DFT results

With MACE-MPA-0 (machine-learned potential), we obtain for orthorhombic TiTaCoAl3 (Amm2) a cell volume of 179.1 Å³ and a number of formula units Z of 2.

Calculations on ilmenite-type ZnTiO3 with SevenNet-0 (machine-learned potential) yield a conventional cell volume (hexagonal axes) of 320.7 Å³ and a number of formula units Z of 6.